Computed values

orthorhombic PtRh<sub>3</sub> in Pmm2, at the lattice parameters of PtAu<sub>3</sub>; DFT (PBEsol) (remark: doubtful); electrical resistivity at 300 K: 36.5 μΩ-cm